Simulation summary

Calculations on LiBr(100) on MgIn2S4(100) with r²SCAN+rVV10 with HSE06 band edges yield a valence offset (film less substrate) of 0.118 eV and a conduction offset (film less substrate) of 3.52 eV. Calculations on rock salt SrSe with HSE06 hybrid DFT yield an isotropic shear modulus of 28.9 GPa, an isotropic Young's modulus of 71.0 GPa, an isotropic Poisson's ratio of 0.227, an elastic constant C11 of 98.7 GPa, an elastic constant C12 of 15.8 GPa and an elastic constant C13 of 15.8 GPa. With HSE06 hybrid DFT, we obtain for c-Hf3N4 (-1.5% uniaxial deformation along [110]) a density of 13.18 g/cm³, a mean distance to the nearest neighbour of 2.186 Å, a shortest distance from Hf to its first shell of neighbours of 2.186 Å, a longest distance from Hf to its first shell of neighbours of 2.469 Å and a mean transverse strain of 0.419 %. In the lab, unstrained Hf3N4 (cubic (c-Hf3N4), I-43d) shows a density of 13.06 g/cm³. Calculations on Cs3PuF7 in Cm with r2SCAN meta-GGA yield a nearest neighbours (Pu–F) of 2.20 Å and a nearest neighbours (Cs–F) of 2.90 Å. Calculations on Si on Hf's site next to Ti on Hf's site in HfSiO4 in I41/amd with HSE06 hybrid DFT (remark: Si_Hf–Ti_Hf(-4) may not be converged; shallow levels aren't counted) yield a lowest stable charge of -4 e. With r2SCAN meta-GGA, we obtain for LuAgSi in P-62m a unscreened plasma energy of free electrons of 1.57 eV, a least unscreened plasma energy over polarisations of 1.24 eV, a lowest plasmon of 15.54 eV, a sunlight absorbed by an opaque piece of 50 %, a daylight through a 10 nm film of 25 % and a width of hyperbolic range of 0.00 eV. With r2SCAN meta-GGA, we obtain for Cr2MnAl in Immm a resistivity times mean free path along worst axis of 24.8 ×10⁻¹⁶ Ω m². Calculations on v(Mg)⁰ (site 3 of 3) in Mg3S2Se in Cc (48 atoms/cell) with HSE06 hybrid DFT yield a mean outward shift of the defect site's first shell of neighbours of 0.085 Å and a largest shift of a host atom of 0.271 Å. With r²SCAN with HSE06 band edges, we obtain for Si(i) in GeSi3O8 in P3221 (at the chemical potential limit most favorable to the defect) (remark: further charges may be stable) a formation energy with Fermi level at valence band top (charge 0) of 7.58 eV. With r2SCAN meta-GGA, we obtain for La4Au in I4/mmm an absorption of a small sphere in water (400 to 700 nm) of 18 μm²/μm³ and an absorption of a small sphere in water (700 to 1350 nm) of 4.2 μm²/μm³. Calculations on ErPdSn in P-62m with r2SCAN meta-GGA yield an elastic constant (C11) of 173 GPa, an elastic constant (C12) of 68.3 GPa, an elastic constant (C13) of 87.0 GPa, an elastic constant (C33) of 134 GPa and an elastic constant (C44) of 60.7 GPa. With r²SCAN+rVV10, we obtain for BaLa3Te4 in Cmmm an energy of formation of -1.9 eV per atom. With r²SCAN+rVV10, we obtain for Co2Si(100) grown on Ti3Ge(100) a work of separation of 5.14 J/m², a shortest distance across of 2.17 Å and a contact potential of 0.130 eV. Calculations on YTiInGa in F-43m with SOGGA (remark: not the ground state) yield a volume of 20 Å³ per atom. Calculations on MnPd15Au4 in P4/mmm with r²SCAN with spin–orbit coupling yield a magnetic anisotropy field of 1.1 T, a magnetic hardness parameter of 1.36, a bound on the energy product of 16 kJ/m³ and a spin magnetisation of 0.29 T. With optPBE-vdW, we obtain for PbZn4Se5 in I4/mmm a density of states within about 0.2 eV of the Fermi level of 0.187 states/eV per atom. Calculations on amorphous Te0.57S0.32Si0.11 with r²SCAN+rVV10 (remark: a learned potential made the glass; the alloy has partly unmixed; this method failed its lab check; its conductivities tend to be low) yield a Allen-Feldman thermal conductivity (100 K) of 0.130 W/(m K), a Allen-Feldman thermal conductivity (150 K) of 0.137 W/(m K), a Allen-Feldman thermal conductivity (200 K) of 0.141 W/(m K), a Allen-Feldman thermal conductivity (250 K) of 0.142 W/(m K), a Allen-Feldman thermal conductivity (400 K) of 0.145 W/(m K) and a Allen-Feldman thermal conductivity (500 K) of 0.145 W/(m K). With DFT (PBEsol), we obtain for Zr5W in C2/m (remark: without LO-TO splitting) a top optical phonon of 198 cm⁻¹. With r²SCAN+rVV10 shifted to the HSE06 gap, we obtain for CsK2Na3Cl6 in C2/m an onset of direct absorption at 1 per μm of 6.34 eV, a computed onset above band gap of 0.10 eV, an onset of direct absorption at 10 per μm of 7.07 eV, a direct absorption at 589 nm of 0.00 per μm and an efficiency of an ideal solar cell 0.5 μm thick by direct absorption of 0.0 %. Calculations on BaSr2CaSnSeS4 in Cmc21 with at 0 K, r²SCAN+rVV10 yield a largest clamped Pockels coefficient r of 35.47 pm/V, a clamped n³r in the best direction of 538.4 pm/V and a largest clamped n³r over the permittivity along the field of 24.25 pm/V. With r2SCAN meta-GGA, we obtain for an isolated Ga impurity in SrRuO3 in I4/mcm (remark: it replaces Ru; with a chemical potential of -1.12 eV for the replaced atom) a heat of solution from its element of -3.61 eV. Calculations on C20H18FeO in P21 with r²SCAN+rVV10 yield a hole mass (along a) of 38 m_e. Calculations on the (21-34) surface of In3VO6 in R-3 (ending in InO over InO and O) with r2SCAN meta-GGA yield a work function of 4.4 eV. Calculations on S(Zn) in Zn8Se7S in F-43m (atomic position 16e: 0.62, 0.62, 0.62) with r²SCAN with HSE06 band edges (remark: further charges may be stable) yield a zero phonon line (hole capture at charge -1) of 1.58 eV and a relaxation energy (hole capture at charge -1) of 1.05 eV.